First-principles data

cubic Fe6PtPd in Fm-3m was studied in GGA-PBEsol, where its energy of formation equals 0.0 eV per atom.

Within r2SCAN+rVV10, a dihafnium sulfide (0001) [P6_3/mmc]/ruthenium(10-10) [P6_3/mmc] junction is found to have a work of separation of 5.51 J/m², a shortest distance across of 2.42 Å and a contact potential of -0.455 eV.

BiSe2 in C2/m was studied in HSE06 with spin–orbit coupling, where its undoped Seebeck coefficient (best conducting, 600 K) equals -153 μV/K, its undoped Seebeck coefficient (best conducting, 900 K) equals -140 μV/K, its undoped Seebeck coefficient (second, 600 K) equals -476 μV/K, its undoped Seebeck coefficient (second, 900 K) equals -355 μV/K, its undoped Seebeck coefficient (third, 600 K) equals -338 μV/K and its undoped Seebeck coefficient (third, 900 K) equals -14 μV/K.

Within PBEsol+DMFT, monoclinic Fe2Pt2PdMn3 in C2/m is found to have a largest lasting moment of a d shell in the paramagnet of 3.616 μB and a largest instantaneous moment of a d shell of 3.763 μB.

Within r2SCAN+rVV10, glassy 50CaO–50SiO2 (mol%) (remark: a learned potential made the glass; this method failed its lab check; its conductivities tend to be low) is found to have a Allen-Feldman thermal conductivity (600 K) of 0.942 W/(m K).

Within r2SCAN meta-GGA, MgZr3Co8 in R3m is found to have a bulk modulus of 151 GPa.

Within GGA-PBEsol, trigonal InAlP2 in P3m1 (+1.5% (0001) biaxial strain) (remark: without LO-TO splitting) is found to have a top optical phonon of 405 cm⁻¹.

Within GGA-PBEsol, Sr2La2CuAgO8 in Amm2 is found to have a volume of 14 Å³ per atom.

orthorhombic RaGdCuS3 in Cmcm was studied in r2SCAN meta-GGA, where its energy of formation equals -1.9 eV per atom.

Mn4FeNi5 in P2/m was studied in r2SCAN meta-GGA (remark: doubtful: the cells may be in different spin or electronic states, so their differences needn't come from the stated change), where its density of states within about 0.4 eV of the Fermi level equals 1.034 states/eV per atom and its spin polarisation near the Fermi level equals -12.10 %.

Ce2Co7B3 in P6/mmm was studied in r2SCAN meta-GGA, where its computed band gap equals 0.0 eV.

Within HSE06 hybrid DFT, α-cupric hypophosphite is found to have a computed band gap of 4.2 eV.